First-principles data

Calculations on laitakarite (Bi4Se3) with PET-OMat-S+D3(BJ) (machine-learned potential) yield a unit cell volume (hexagonal axes, Z = 3) of 627.0 Å³. With MACE-MPA-0 (machine-learned potential), we obtain for orthorhombic NaLiS3 [Cmc2_1, #36] a unit cell volume (20 atoms) of 435.6 Å³ and a volume per atom of 21.78 Å³. Calculations on orthorhombic TaNbRu3 [Cmcm, #63] with DFT-r2SCAN yield a unit cell volume (Z = 4) of 312.5 Å³. With DFT-PBEsol, we obtain for cubic Zn4As [Pm-3m, #221] a unit cell volume (5 atoms) of 111.5 Å³ and a volume per atom of 22.30 Å³. With DFT (LDA), we obtain for tetragonal MgGeAs2 [I-42d, #122] a unit cell volume (16 atoms) of 383.8 Å³. Calculations on rock-salt KBr [Fm-3m, #225] with PBE+D3(BJ) yield a unit cell volume of 282.6 Å³ and a number of formula units Z of 4. Calculations on YSc2InN4 [I-4m2] with DFT-r2SCAN yield a unit cell volume (16 atoms) of 202.0 Å³. Calculations on monoclinic PbGeSi6C6Sn2 [Pm, #6] with rVV10 yield a unit cell volume (Z = 1) of 257.8 Å³. With DFT-PBEsol, we obtain for orthorhombic NaSi2N3 [Cmc2_1, #36] a unit cell volume of 255.1 Å³, a number of atoms in the cell of 24 and a volume per atom of 10.63 Å³. Calculations on tetragonal BeF2 [I-42d, #122] with optPBE-vdW yield a unit cell volume of 146.6 Å³, a number of formula units Z of 4 and a volume per atom of 12.22 Å³. Calculations on tetragonal CS2 [P4_2/mnm, #136] with DFT (LDA) yield a unit cell volume of 138.2 Å³ and a number of formula units Z of 2. Calculations on TaNbO4 [P21/c] with DFT-PBE yield a unit cell volume of 131.6 Å³, a number of formula units Z of 2 and a volume per atom of 10.97 Å³. With r2SCAN+D4, we obtain for tetragonal GeS2 [P4_2/nmc, #137] a unit cell volume (Z = 2) of 134.1 Å³ and a volume per atom of 22.35 Å³. With PET-OMAD-S (machine-learned potential), we obtain for tetragonal B4AsPN2 [P-42m, #111] a unit cell volume (Z = 1) of 72.48 Å³. Calculations on MnO(PO4) [Pnma] with r2SCAN+U yield a unit cell volume of 308.3 Å³, a number of formula units Z of 4 and a volume per atom of 11.01 Å³. With DFT-HSE06, we obtain for BaMgYWO6 [Cm] a unit cell volume of 264.7 Å³ and a number of formula units Z of 2.